DFT results

When W<sub>4</sub>Pt<sub>5</sub>Cu in P4/mmm is calculated with DFT-r2SCAN, the calculated E<sub>gap</sub> is 0.00 eV.
When the (100) facet of MgCd<sub>2</sub>S<sub>3</sub> in Cmc2<sub>1</sub> (6.1 Å film) is calculated with DFT-HSE06, the calculated E<sub>gap</sub> is 3.43 eV.
We ran DFT-r2SCAN on Y<sub>2</sub>Fe<sub>3</sub>Co in R-3m and found that its NN Fe–Co separation is 2.58 angstrom and its NN Y–Fe separation is 3.02 angstrom.
We ran DFT-r2SCAN on HfCoAl3 in Pnma and found that its reflectivity at 450 nm is 49 %, its reflectivity at 550 nm is 44 %, its reflectivity at 633 nm is 49 % and its reflectivity at 650 nm is 50 %.
We ran r²SCAN+rVV10 on BiAs<sub>3</sub>S<sub>6</sub> in P2<sub>1</sub>/m and found that its NN As–S separation is 2.24 angstrom and its NN Bi–S separation is 2.65 angstrom.
We ran DFT-r2SCAN on Nb on Si's site in amorphous SiO2 (mean over sites, Fermi level at the valence band's top, against bcc Nb and Si) (remark: the same calculation in HSE06 failed its lab check; a learned potential made the glass) and found that its formation energy E^f[X^q] at q = +1 is -1.07 eV, its formation energy E^f[X^q] at q = 0 is 2.35 eV and its formation energy E^f[X^q] at q = -1 is 7.77 eV.
When InGa<sub>3</sub>Al<sub>2</sub>P<sub>6</sub> in Cm is calculated with DFT-PBEsol, the incompressibility is 82 GPa.
When YZnAsO in P4/nmm is calculated with r²SCAN + spin-orbit coupling, the intrinsic a-axis thermopower at 900 K is 269 μV K⁻¹ and the intrinsic Seebeck coefficient along the c axis at 900 K is -565 μV K⁻¹.